First-principles data

At the DFT (r2SCAN) level, Mo2PtN3 (#187) shows a conventional cell volume (6 atoms) of 65.46 Å³ and a volume per atom of 10.91 Å³. According to PET-OMat-S (machine-learned potential), SrCaAsCl (Pmmm) has a unit cell volume (Z = 1) of 116.0 Å³ and a volume per atom of 28.99 Å³.